Calculated properties

| compound | symmetry | case | functional | remark | result |
|---|---|---|---|---|---|
| cesium dysprosium cadmium selenide (CsDyCdSe3) | Cmcm | - | r2SCAN+rVV10 shifted to the HSE06 gap | - | refractive index at 589 nm (along a) 2.49; refractive index at 589 nm (along b) 2.36; refractive index at 589 nm (along c) 2.52 |
| magnesium iridium palladium germanide (Mg4IrPdGe2) | P-6m2 | - | r2SCAN meta-GGA | - | electrons per atom (filled shells, Ge 4p) 3.6; band centre from the Fermi level (filled shells, Ge 4p) -3.55 eV |
| ordered W0.5Mo0.5TeSe | P-6m2 | - | r2SCAN+rVV10 | - | theoretical band gap 0.39 eV |
| ordered Ba0.75Sr0.25MoO4 | P1 | (01-1) surface, outermost layer 2 Ba, subsurface 2 O, from the bulk band edges | r2SCAN meta-GGA | - | surface electron affinity 1.30 eV |
| ordered Hf0.5Zr1.5Co | Fmm2 | - | r2SCAN meta-GGA | - | sizes of spin moments (with spin-orbit coupling, Co) 0.83 μB |
| scandium tungsten oxide (Sc2WO6) | P4_2/mnm | (100) surface, outermost layer O, subsurface 2 O, from the bulk band edges | HSE06 hybrid DFT | - | surface electron affinity 4.68 eV |
| calcium tin arsenide (Ca5Sn2As6) | Pbam | - | HSE06 hybrid DFT | - | theoretical band gap 0.55 eV |
| Sc3PdGa3 intermetallic | C2/m | - | r2SCAN meta-GGA | - | mean Bader basin volume (Sc) 12.4 Å³; mean Bader basin volume (Pd) 23.7 Å³; mean Bader basin volume (Ga) 24.1 Å³ |
| AlBCu2Se4 | I-4 | - | r2SCAN meta-GGA | - | band edge's slope at 300 K (valence edge at a fixed lattice) -0.02 meV/K; band edge's zero point shift (valence edge at a fixed lattice) 17 meV; band edge's shift at 300 K (valence edge at a fixed lattice) 8 meV |
| La6S3Se2Si | C2/m | (11-2) surface, outermost layer La6S3Se2Si, subsurface La6S3Se2Si | r2SCAN+rVV10 | - | tensile surface stress averaged over directions 1.0 N/m |
| strontium lithium sulfide (SrLi2S2) | P-3m1 | - | rev-vdW-DF2 | - | elastic constant C13 26.69 GPa; elastic constant C33 93.21 GPa; elastic constant C44 36.30 GPa; Poisson's ratio (Hill average) 0.207; longitudinal speed of sound in a polycrystal 5.728 km/s; transverse speed of sound in a polycrystal 3.481 km/s |
| rhodium mercury antimonide (Rh3Hg2Sb) | P-3m1 | - | HSE12s+SOC | - | volume 16.5 Å³/atom |
| magnesium rhodium telluride (Mg2Rh3Te) | P-3m1 | (0001) surface, outermost layer Rh, subsurface Te | r2SCAN meta-GGA | - | work function 4.24 eV |
| BiCa2MgN | P4/mmm | - | DFT-LDA | without LO-TO splitting | highest zone-center phonon 439 cm-1 |
| cubic PbSe(110) on tetragonal ZrO2(100) | - | - | r2SCAN+rVV10 with HSE06 band edges | - | valence offset (film less substrate) 3.03 eV |
| Cs3RbS2 | P-4m2 | at 1 GPa | DFT-LDA | - | mean electronic relative permittivity 3.655; long-wavelength refractive index (mean over directions) 1.912; birefringence (extraordinary less ordinary index) 0.000 |
| Co3GaAl2 intermetallic | P4/mmm | Ga-site Hg, site fraction 1/4 | TASK | - | density of states within about 0.4 eV of the Fermi level 0.439 states/eV per atom |
| TaAgNi2 intermetallic | I4/mmm | - | DFT-LDA | - | density of states within about 0.2 eV of the Fermi level 0.958 states/eV per atom; mean Fermi velocity 2.390 10⁵ m/s |
| NH4CsAg2Cd2I8 | P222 | - | r2SCAN+rVV10 | - | formation energy -0.66 eV/atom |
| nickel aluminum silicide (NiAlSi) | Ima2 | - | r2SCAN, for the best-conducting or the mean polarisation | - | energy of the lowest plasmon for the best-conducting or the mean polarisation 19.55 eV |
| zircon-type hafnium orthosilicate | - | O-site N neighboring Hf-site Y | PBE0 | N_O–Y_Hf(+4) may not be converged; the host may rearrange around N_O–Y_Hf(+4); N_O(+5) may not be converged; the host may rearrange around N_O(+5) | binding energy (positive if they attract) (N_O(+5) + Y_Hf(-1) → N_O–Y_Hf(+4)) 1.72 eV |
| barium yttrium copper selenide (BaYCuSe3) | Cmcm | - | HSE06 with spin–orbit coupling | - | undoped Seebeck coefficient (a, 900 K) -390 μV/K; undoped Seebeck coefficient (b, 900 K) -309 μV/K; undoped Seebeck coefficient (c, 900 K) 74 μV/K |
| Ta3Nb4W2 | C2/m | - | r2SCAN meta-GGA | - | plasma frequency 6.73 eV; rms Fermi velocity 5.42 ×10⁵ m/s; resistivity times mean free path 6.26 ×10⁻¹⁶ Ω m²; lowest plasma frequency 5.93 eV; highest plasma frequency 7.79 eV; resistivity times mean free path along best axis 4.59 ×10⁻¹⁶ Ω m² |
| As2Ba2O2Zn3 | I4/mmm | mobile electrons | HSE06 with spin–orbit coupling | - | highest power factor over relaxation time (300 K) 4.4 ×10¹⁰ W/(m K² s); highest power factor over relaxation time (600 K) 12 ×10¹⁰ W/(m K² s); highest power factor over relaxation time (900 K) 20 ×10¹⁰ W/(m K² s) |